Computed values

Sc5AsS4 [Immm]; r2SCAN meta-GGA; relative spread of the superconducting gap over the Fermi surface (r2SCAN, with any SOC correction): 73 %; clean-limit London penetration depth (r2SCAN, with any spin-orbit correction): 47 nm; r2SCAN superconducting coherence length in the clean limit, including any spin-orbit correction: 143 nm; electron–phonon coupling constant times mean square phonon energy (r2SCAN, including any spin–orbit correction): 278 meV²; Allen-Dynes logarithmic average frequency ωln (r2SCAN, any SOC correction included): 17.8 meV; Bc(0 K): 38 mT